DFT results

crystal & space group & theory & result \\
\hline
Zr$_{2}$Te$_{3}$I & No. 156 & rev-vdW-DF2 & unit-cell volume 181.7 Å³; number of atoms in the cell 6 \\
Ag$_{2}$InGaTe$_{4}$ & No. 82 & r2SCAN+rVV10 & unit-cell volume 509.4 Å³; number of formula units Z 2 \\
BaPdAl$_{2}$O$_{5}$ & No. 40 & r²SCAN & unit-cell volume 1045 Å³; number of atoms in the cell 72 \\
Nb$_{2}$Ru$_{6}$B & No. 225 & HSE06 & unit-cell volume (Z = 4) 484.9 Å³; volume per atom 13.47 Å³ \\
ordered InGa$_{0.5}$Al$_{0.5}$S$_{3}$ & No. 187 & LDA & unit-cell volume 202.0 Å³; number of atoms in the cell 10 \\
Li$_{3}$YIn$_{4}$ & No. 119 & r2SCAN+rVV10 & unit-cell volume 352.8 Å³; number of formula units Z 2 \\
La3NbO7 & Pnma & PET-OMat-S (machine-learned potential) & unit-cell volume 681.6 Å³; number of atoms in the cell 44 \\
Ga$_{4}$P$_{2}$AsSb & No. 25 & PET-MAD-S 1.6+D3(BJ) (machine-learned potential) & unit-cell volume 179.9 Å³; number of formula units Z 1 \\
Mg$_{4}$LaGe$_{3}$ & No. 123 & MS1 & unit-cell volume (8 atoms) 176.3 Å³; volume per atom 22.03 Å³ \\
ordered Hf$_{0.5}$Ti$_{0.5}$SiO$_{4}$ & No. 119 & PBE & unit-cell volume 251.3 Å³; number of atoms in the cell 24; volume per atom 10.47 Å³ \\
Al$_{2}$SeSCl$_{2}$ & No. 6 & PBEsol+D3(BJ) & unit-cell volume 139.2 Å³; number of atoms in the cell 6 \\
CaSc2HfO6 & P4/mmm & MACE-MPA-0+D3(BJ) (machine-learned potential) & unit-cell volume (10 atoms) 124.7 Å³ \\
zinc blende cadmium monoxide & - & WC & unit-cell volume (Z = 4) 129.8 Å³ \\
CsAgB$_{2}$Cl$_{8}$ & No. 147 & r2SCAN+rVV10 & unit-cell volume 285.2 Å³; number of formula units Z 1 \\
Co3ZnGa2 & P6/mmm & r²SCAN & unit-cell volume 85.26 Å³; number of formula units Z 1 \\
V$_{4}$NiGaC$_{2}$ & No. 187 & HSE06 & unit-cell volume (8 atoms) 88.49 Å³ \\
RbTlI$_{2}$ & No. 166 & HSE06 & unit-cell volume (hexagonal axes, 12 atoms) 580.3 Å³ \\
CsTi$_{2}$SbO$_{6}$ & No. 146 & r²SCAN & unit-cell volume (hexagonal axes) 539.4 Å³; number of atoms in the cell 30 \\
AgCu$_{3}$Au$_{2}$Sn$_{2}$ & No. 38 & PBE & unit-cell volume 277.7 Å³; number of formula units Z 2; volume per atom 17.35 Å³ \\
cubic RbK2P & Fm-3m & PET-MAD-S 1.6 (machine-learned potential) & unit-cell volume (Z = 4) 509.6 Å³ \\
La$_{3}$Cd$_{2}$Sn$_{2}$ & No. 71 & r²SCAN & unit-cell volume 435.9 Å³; number of atoms in the cell 14; volume per atom 31.14 Å³ \\
NiAl2 & P-3m1 & MACE-MPA-0 (machine-learned potential) & unit-cell volume (3 atoms) 41.48 Å³; volume per atom 13.83 Å³ \\
MgLaScIn & No. 216 & HSE06 & unit-cell volume 424.4 Å³; number of formula units Z 4; volume per atom 26.53 Å³ \\
HfWTi$_{2}$Si$_{4}$ & No. 6 & PBEsol & unit-cell volume (8 atoms) 118.4 Å³ \\